Calculated properties

* Pd6InGe (Fmmm): SevenNet-0 (machine-learned potential) unit cell volume (32 atoms) 512.2 Å³
* CuAu4Ni (P4/mmm, no. 123): SevenNet-l3i5 (machine-learned potential) unit cell volume 95.71 Å³, number of formula units Z 1
* Cd2Hg2S3Se (P3m1, no. 156): PBE unit cell volume 439.5 Å³, number of formula units Z 2
* AuLiSb (P4_222, no. 93): PBEsol unit cell volume (Z = 4) 263.6 Å³
* GaInNa2S4 (I-4, no. 82): PET-OMAD-S (machine-learned potential) unit cell volume (16 atoms) 390.9 Å³, volume per atom 24.43 Å³
* AuMgCl3 (R-3, no. 148): PBEsol unit cell volume (hexagonal axes) 668.6 Å³, number of formula units Z 6
* AlAgNiZr (P-6m2, no. 187): EAM (force field) unit cell volume (Z = 2) 140.8 Å³
* Al2NP (Ima2, no. 46): PET-OMat-S (machine-learned potential) unit cell volume (Z = 8) 487.4 Å³
* actinium nitride (AcN) (Fm-3m, no. 225): r2SCAN unit cell volume (8 atoms) 169.6 Å³
* calcium scandate (CaSc2O4) (Pnma, no. 62): r2SCAN unit cell volume 328.7 Å³, number of formula units Z 4
* alpha-chromia: MACE-MPA-0 (machine-learned potential) unit cell volume (hexagonal axes) 307.6 Å³, number of formula units Z 6
* Zn2SrSiAs (I4mm, no. 107): PET-OMAD-S (machine-learned potential) unit cell volume 198.5 Å³, number of formula units Z 2
* Ca2Ru2O7 (Fd-3m): r2SCAN unit cell volume 1060 Å³, number of formula units Z 8, volume per atom 12.05 Å³
* GeSi3 (P2/m, no. 10): GFN1-xTB (tight binding) unit cell volume 180.5 Å³, number of formula units Z 2, volume per atom 22.56 Å³
* MnRu2Sn (R-3m): PBEsol unit cell volume (hexagonal axes) 174.7 Å³, number of atoms in the cell 12, volume per atom 14.56 Å³
* MnVRb2F6 (Fm-3m, no. 225): PBEsol unit cell volume 586.5 Å³, number of atoms in the cell 40, volume per atom 14.66 Å³
* Zr3ZnPtNiAl3 (P-6): PBEsol unit cell volume 150.0 Å³, number of formula units Z 1
* AcAlO3 (Pm-3m): r2SCAN unit cell volume 57.55 Å³, number of formula units Z 1
* lutetium(III) telluride (Lu2Te3) (R-3, no. 148): r2SCAN unit cell volume (hexagonal axes) 1018 Å³, number of atoms in the cell 30
* Na2CaC2O6 (P1, no. 1): r2SCAN unit cell volume 131.8 Å³, number of formula units Z 1
* SrLaZnTl (P-1): r2SCAN unit cell volume 508.3 Å³, number of formula units Z 4
* Ga8NAs4Sb3 (R3m, no. 160): r2SCAN unit cell volume (hexagonal axes, Z = 3) 1132 Å³
* osmium digermanide (OsGe2) (C2/m, no. 12): B3LYP unit cell volume 195.8 Å³, number of formula units Z 4
* LiSrSb (Pnma): HSE06 unit cell volume 328.3 Å³, number of formula units Z 4
* PbSi7 (Pm, no. 6): PBEsol unit cell volume (Z = 1) 175.3 Å³
* CdZnSnO4 (Pmc21): PBE+D3(BJ) (remark: doubtful: it relaxed to a cell whose proportions differ from the given one's by over 8%) unit cell volume (Z = 2) 170.1 Å³, volume per atom 12.15 Å³
* InPtTiLi (F-43m, no. 216): r2SCAN unit cell volume 253.6 Å³, number of formula units Z 4, volume per atom 15.85 Å³
* CuIr2Zr (I4/mmm, no. 139): r2SCAN unit cell volume 122.2 Å³, number of formula units Z 2, volume per atom 15.27 Å³
* ThLi2S3 (C2/m, no. 12): r2SCAN unit cell volume (24 atoms) 512.9 Å³
* Zn4Pt4RhIr3Hf4 (P-43m, no. 215): MACE-MPA-0 (machine-learned potential) unit cell volume (Z = 1) 254.6 Å³
* GaZn2Y5 (I4/mcm, no. 140): r2SCAN unit cell volume (Z = 4) 822.7 Å³
* aluminum oxyhydroxide (AlO(OH)) (Cmc2_1, no. 36): r2SCAN+rVV10 unit cell volume (16 atoms) 126.7 Å³